First-principles data

MgO6WZr (space group P4_2nm, tetragonal) by r2SCAN → maximum TSM electromechanical coupling k² 0.3 %, largest thin-film piezoelectric coefficient e31,f 0.30 C/m², largest piezoelectric energy harvesting (PEH) figure of merit 0.24 GPa
Bi2CuMnO6 (space group C2, monoclinic) by r2SCAN+U and HSE06 → maximum TSM electromechanical coupling k² 8.4 %, largest thin-film piezoelectric coefficient e31,f 2.49 C/m², largest piezoelectric energy harvesting (PEH) figure of merit 16.1 GPa